DFT results

r2SCAN+U predicts that Cs2MnO7P2 (Pnma, orthorhombic) has an energy above hull of 0.0 meV/atom and a density of 3.76 g/cm³. Experiment gives it a density of 3.775 g/cm³ (calculated from X-ray cell). r2SCAN+U gives CuO3Pd (P-1, triclinic) an energy above hull of 25 meV/atom and a density of 6.87 g/cm³. r2SCAN+rVV10 predicts that Cl3NP2Sr6 (C2/m, monoclinic) has an energy above hull of 38 meV/atom, a cohesive energy of 4.16 eV/atom and a density of 3.58 g/cm³. r2SCAN+rVV10 gives Na5PaTe5 (C2/m, monoclinic) an energy above hull of 48 meV/atom, a cohesive energy of 3.34 eV/atom, a density of 4.33 g/cm³ and a formation energy with spin-orbit coupling of -1.072 eV/atom. r2SCAN predicts that Cu4GeP8 (I41/a, tetragonal) has an energy above hull of 14 meV/atom, a cohesive energy of 3.73 eV/atom and a density of 4.44 g/cm³. r2SCAN+rVV10 gives EuSnS2 (P21/c) an energy above hull of 21 meV/atom, a cohesive energy of 4.49 eV/atom, a density of 5.61 g/cm³ and a formation energy with spin-orbit coupling of -1.480 eV/atom. r2SCAN+rVV10 predicts that C2H5IN6PbS (P21/c) has an energy above hull of 256 meV/atom, a cohesive energy of 4.03 eV/atom, a density of 3.67 g/cm³ and a formation energy with spin-orbit coupling of -0.044 eV/atom. r2SCAN predicts that BiScO3 (P21/c) has an energy above hull of 57 meV/atom, a cohesive energy of 5.48 eV/atom, a density of 7.16 g/cm³ and a formation energy with spin-orbit coupling of -2.427 eV/atom. r2SCAN+rVV10 gives Br6Cs4Eu (R-3c, rhombohedral) an energy above hull of 9 meV/atom, a cohesive energy of 3.44 eV/atom and a density of 4.18 g/cm³. r2SCAN gives C2InLiO6 (R-3, rhombohedral) an energy above hull of 0.0 meV/atom, a cohesive energy of 5.38 eV/atom and a density of 4.05 g/cm³. r2SCAN+rVV10 predicts that AsBaHgNa (F-43m, cubic) has an energy above hull of 67 meV/atom, a cohesive energy of 2.56 eV/atom, a density of 6.33 g/cm³ and a formation energy with spin-orbit coupling of -0.770 eV/atom. r2SCAN+U gives Ag2Cl6KPu (R-3, rhombohedral) an energy above hull of 45 meV/atom and a density of 4.04 g/cm³. r2SCAN+rVV10 predicts that Br6Cl2Na6Zn (Fm-3m, cubic) has an energy above hull of 25 meV/atom, a cohesive energy of 3.04 eV/atom and a density of 3.29 g/cm³. r2SCAN predicts that C4F2KO2 (P2/c, monoclinic) has an energy above hull of 255 meV/atom, a cohesive energy of 5.43 eV/atom and a density of 2.04 g/cm³. r2SCAN predicts that GdP7 (P21/c) has an energy above hull of 33 meV/atom, a cohesive energy of 3.91 eV/atom and a density of 4.00 g/cm³. r2SCAN+rVV10 gives CsS3TbZn (Cmcm, orthorhombic) (remark: 4f levels left out) an energy above hull of 0.0 meV/atom and a density of 4.68 g/cm³. r2SCAN predicts that NaRaSc(BO3)2 (R-3) has an energy above hull of 0.0 meV/atom, a cohesive energy of 6.25 eV/atom, a density of 4.74 g/cm³ and a formation energy with spin-orbit coupling of -2.979 eV/atom. r2SCAN+rVV10 predicts that C7ClF4N (Pca21, orthorhombic) has an energy above hull of 326 meV/atom, a cohesive energy of 5.39 eV/atom and a density of 2.03 g/cm³. r2SCAN predicts that NaCoPu2N4 (Cmcm) has an energy above hull of 87 meV/atom, a cohesive energy of 4.76 eV/atom, a density of 8.75 g/cm³ and a formation energy with spin-orbit coupling of -0.879 eV/atom. r2SCAN+rVV10 gives Cl2H2HgS (Cmc21, orthorhombic) an energy above hull of 28 meV/atom, a cohesive energy of 2.36 eV/atom, a density of 4.50 g/cm³ and a formation energy with spin-orbit coupling of -0.502 eV/atom. r2SCAN+rVV10 gives C20H10ClN5OS (P-1, triclinic) an energy above hull of 286 meV/atom, a cohesive energy of 5.47 eV/atom and a density of 1.61 g/cm³. r2SCAN+U predicts that O12V2Y5 (C2/m, monoclinic) has an energy above hull of 11 meV/atom and a density of 5.09 g/cm³. r2SCAN+rVV10 predicts that GeNa3Te3 (P21/c, monoclinic) has an energy above hull of 11 meV/atom, a cohesive energy of 2.92 eV/atom, a density of 4.00 g/cm³ and a formation energy with spin-orbit coupling of -0.773 eV/atom. When GeNa3Te3 (monoclinic) is measured, the density is 3.91 g/cm³ (X-ray density). r2SCAN predicts that O4Pb2Ti (Pnma, orthorhombic) has an energy above hull of 104 meV/atom, a cohesive energy of 5.17 eV/atom, a density of 7.02 g/cm³ and a formation energy with spin-orbit coupling of -1.975 eV/atom.